DFT results

Calculations on Mg2S3O (P21, monoclinic) with DFT (r2SCAN) yield a unit-cell volume (12 atoms) of 197.0 Å³. Calculations on NaRbBr2 (P4/nmm, tetragonal) with BEEF-vdW yield a unit-cell volume of 308.9 Å³, a number of atoms in the cell of 8 and a volume per atom of 38.62 Å³. With r²SCAN+D3(BJ)-ATM, we obtain for Hf4SSe6Te (Cm, monoclinic) a unit-cell volume (24 atoms) of 625.7 Å³. With DFT (r2SCAN), we obtain for RhNb3C (Cmcm, orthorhombic) a unit-cell volume of 298.2 Å³, a number of formula units Z of 4 and a volume per atom of 14.91 Å³. Calculations on Y2O2IBr (R3m, rhombohedral) with r²SCAN+rVV10 yield a unit-cell volume (hexagonal axes) of 397.4 Å³ and a number of atoms in the cell of 18. With DFT (PBE), we obtain for Ga2PAs (R3m, rhombohedral) a unit-cell volume (hexagonal axes) of 543.7 Å³, a number of formula units Z of 6 and a volume per atom of 22.65 Å³. With r²SCAN+rVV10, we obtain for MgTi2O2(PO4)2 (P21/c) a unit-cell volume of 343.5 Å³ and a number of formula units Z of 2. With hybrid DFT (HSE06), we obtain for SbNbO4 (Cmc21, orthorhombic) a unit-cell volume of 335.0 Å³ and a number of atoms in the cell of 24.